Ti<sub>2</sub>O(PO<sub>4</sub>)<sub>2</sub> (C2/m, monoclinic) by r2SCAN → mean Bader charge (Ti) 2.43 e, mean Bader charge (P) 3.91 e, mean Bader charge (O) -1.41 e
V<sub>13</sub>Cr<sub>3</sub> intermetallic (Amm2, orthorhombic) by r2SCAN → volume 13 Å³ per atom
barium calcium silver arsenide (BaCaAg<sub>2</sub>As<sub>2</sub>) (P-3m1, trigonal), (10-11) surface plane, outermost layer a half-occupied layer of Ca, subsurface Ag, from the bulk band edges by r2SCAN+rVV10 → surface electron affinity 2.2 eV
DyZn<sub>2</sub> intermetallic (Imma, orthorhombic) by r2SCAN → interband ε2 (0.5 eV) 60, interband ε2 (0.75 eV) 56, interband ε2 (1 eV) 39, interband ε2 (1.25 eV) 24, interband ε2 (1.5 eV) 21, interband ε2 (2 eV) 13
K<sub>2</sub>Sc<sub>12</sub>Ge<sub>3</sub>PS<sub>11</sub> (C2, monoclinic) by r2SCAN → density 3.27 g/cm³, energy above competing phases 10 meV/atom, cohesive energy 5.22 eV/atom, states at Fermi level 0.11 per eV per atom
strontium iridium zinc boride (SrIr<sub>2</sub>Zn<sub>2</sub>B) (P4/mmm, tetragonal) by r2SCAN → permittivity at 633 nm (ε1) 1.1, permittivity at 633 nm (ε2) 12
GdMo5O8 (P21/c) by r2SCAN+U → net magnetic moment 0.0 μB per atom
iron nickel selenide (FeNi<sub>2</sub>Se<sub>4</sub>) (C2/m, monoclinic) by SevenNet-0 (machine-learned potential) → formation energy -0.3 eV per atom
Sr2FeO3Br (P4/nmm), Br 3d5/2 core level by r2SCAN+U → binding energy from the valence band top 68.31 eV
ErSiO (P-3m1, trigonal) by r2SCAN+rVV10 → volume 17 Å³ per atom
TlSnPS<sub>4</sub> (Pna2<sub>1</sub>, orthorhombic) by r2SCAN+rVV10 → energy above hull 2 meV/atom, cohesive energy 3.57 eV/atom, density 4.64 g/cm³, formation energy with spin-orbit coupling -0.449 eV/atom [lab value: TlSnPS4 (orthorhombic): density 4.61 g/cm³ (X-ray density)]
Ge<sub>3</sub>AsP<sub>2</sub> (C2/m, monoclinic) by r2SCAN+rVV10 → volume 22 Å³ per atom
thallium barium rhenium nitride (TlBa<sub>2</sub>ReN<sub>4</sub>) (P2<sub>1</sub>/m, monoclinic) by r2SCAN → electron mass (at 2° from the normal to the ab plane) 0.37 m_e, electron mass (along b) 0.87 m_e, electron mass (at 2° from a) 2.4 m_e
TbPd2Ge2 (I4/mmm) by r2SCAN → elastic constant (C11) 176 GPa, elastic constant (C12) 74.0 GPa, elastic constant (C13) 112 GPa, elastic constant (C33) 191 GPa, elastic constant (C44) 48.2 GPa, elastic constant (C66) 30.3 GPa
hexagonal Pd<sub>2</sub>Si(0001)/orthorhombic Sr<sub>2</sub>Sn(100) interface by r2SCAN+rVV10 → shortest distance across 2.65 Å, interface dipole 2.77 eV
C<sub>32</sub>H<sub>30</sub>Cu<sub>2</sub>N<sub>6</sub>O<sub>6</sub> (P-1, triclinic) by r2SCAN+rVV10 → elastic constant (C11) 15.0 GPa, elastic constant (C12) 9.7 GPa, elastic constant (C13) 9.1 GPa, elastic constant (C22) 26.8 GPa, elastic constant (C23) 6.5 GPa, elastic constant (C33) 43.8 GPa
MnIn2Se2S2 (R3m) by HSE06 → theoretical least direct gap 0.06 eV
CsAgHBr<sub>3</sub> (C2/m, monoclinic) by r2SCAN+rVV10 → energy above hull 84 meV/atom, cohesive energy 2.65 eV/atom, density 4.28 g/cm³
InSbSe (Cm, monoclinic), calculated at 300 K by r2SCAN+rVV10 → frequency below which heat is carried in 100 nm grains (50%) 39 cm-1, frequency below which heat is carried in 100 nm grains (90%) 74 cm-1
Au<sub>5</sub>Ag intermetallic (Cmmm, orthorhombic), ε_[010] = -0.5%, uniaxial by PBEsol → density of states within about 0.2 eV of the Fermi level 0.282 states/eV per atom, energy relative to the unstrained cell 0.119 meV/atom, uniaxial stress, positive in tension -0.262 GPa
scandium indium yttrium nitride (ScInY<sub>2</sub>N<sub>4</sub>) (Cm, monoclinic) by LDA → hole mass (harmonic mean over directions) 0.577 m_e
potassium tantalum oxide (K<sub>7</sub>TaO<sub>6</sub>) (R3, rhombohedral) by MACE-MPA-0+D3(BJ) (machine-learned potential) → lowest optical phonon at the zone centre (negative if imaginary) 28.06 cm⁻¹
Zn<sub>4</sub>O(AsO<sub>4</sub>)<sub>2</sub> (P2<sub>1</sub>/c, monoclinic) by r2SCAN → electron density of states mass 0.31 m_e, effective density of conduction states at 300 K 4.3e+18 per cm³, distance to the next conduction band 2.40 eV, hole mass 3.0 m_e, hole density of states mass 5.7 m_e, effective density of valence states at 300 K 3.4e+20 per cm³
V<sub>3</sub>Ge/InAs(001) Schottky junction by r2SCAN with HSE06 band edges (remark: this method failed its lab check) → electron barrier -0.26 eV, hole barrier 0.51 eV